First-principles data

Calculations on monolayer ZrSe2 on Cu(100) with r²SCAN+rVV10 with HSE06 band edges (remark: this method failed a lab check: a barrier's change between two contacts, against spectra) yield a barrier height ΦBn of 0.261 eV and a barrier height ΦBp of 0.781 eV.

Calculations on the ScAl3(100)/ZrSiO4(110) interface with r²SCAN+rVV10 with HSE06 band edges (remark: this method failed a lab check: a barrier's change between two metals on one substrate) yield a barrier height ΦBn of 1.48 eV and a barrier height ΦBp of 5.01 eV.